Simulation summary

Formula & Space group & Case & Theory & Result & expt. \\
\hline
monoclinic Na$_2$CdSnSe$_2$S$_2$ & C2 & - & r²SCAN with spin–orbit coupling & r2SCAN gap with the coupling 1.87 eV & - \\
orthorhombic palladium copper silicide (Pd$_5$Cu$_2$Si) & Pbam & (201) slab & r2SCAN & work function 4.9 eV & - \\
orthorhombic Sr$_2$BN$_2$Cl(201) surface & Pnma & top layer Cl, then Sr & r2SCAN & empty surface states below conduction bottom 1.06 eV; tensile surface stress averaged over directions 0.5 N/m & - \\
Hf2AgN & No. 194 & - & r2SCAN & energy of formation -0.9 eV per atom & - \\
PtCrTiO6 & P42nm & - & r2SCAN & nearest neighbours (Cr–O) 1.90 Å; nearest neighbours (Ti–O) 1.93 Å; nearest neighbours (Pt–O) 1.98 Å & - \\
tetragonal Au-Ga compound Au$_2$Ga & I4/mmm & - & PBEsol+D3(BJ) & density of states within about 0.4 eV of the Fermi level 0.297 states/eV per atom & - \\
Al2O3 & P-31c & - & r2SCAN & r2SCAN gap without the coupling 6.74 eV & Al2O3 (α, R-3c): band gap = 8.8 eV (300 K) \\
tetragonal Zr-Ir-In compound ZrIrIn$_5$ & P4/mmm & - & PET-MAD-S 1.6 (machine-learned potential) & lowest optical phonon at the zone centre (negative if imaginary) 76.40 cm⁻¹ & - \\